Task: estimate the r²SCAN+rVV10 result for the (10-14) face of YRbO2 (space group R-3m, rhombohedral).
Answer: E_vac − E_VBM (semilocal DFT) 4.09 eV and E_vac − E_CBM (semilocal DFT) -0.02 eV

Q: What does PET-MAD, by classical dynamics at 300 K give for Cu2Si3P5 (space group Imm2, orthorhombic) (temperature: 1200)?
A: The linear expansion coefficient α at 300 K from uMLIP molecular dynamics is 7.2 ×10⁻⁶ K⁻¹.

Q: What does PBEsol give for NiB (space group Cmcm, orthorhombic) (+3% biaxial strain in the (001) plane, other dimensions held)?
A: The minimum optical phonon frequency ω_min at the Γ point (imaginary modes negative) is 182.3 cm⁻¹, the EPC constant λ is 0.255 and the average distance an electron travels between collisions at 300 K is 9.462 nm.

Q: What does r2SCAN give for Ag4Mg2Gd (space group I4/mmm, tetragonal)?
A: The theoretical density is 7.59 g/cm³, the cohesive energy per atom is 2.93 eV atom⁻¹ and the DOS at the Fermi level is 0.50 per eV per atom.

Task: estimate the BLYP result for a S dopant on an O site in CsO2 (space group I4/mmm, tetragonal) (under -2% of biaxial strain in the (001) plane, 1 in 16) (remark: doubtful: it includes the strain energy of another functional's geometry).
Answer: ΔE_sub -0.09 eV

Task: estimate the r2SCAN result for WMg3O6 (space group R3, rhombohedral).
Answer: theoretical density 5.58 g/cm³, decomposition energy (negative if stable) 20 meV atom⁻¹ and cohesive energy per atom 5.78 eV atom⁻¹

Q: What does r²SCAN+U+rVV10 give for CrAsO4 (space group P21/c, monoclinic)?
A: The calculated band gap is 2.30 eV.

Q: What does r2SCAN give for MnO (space group P42/mnm, tetragonal)?
A: The calculated direct gap E_g^dir is 0.49 eV.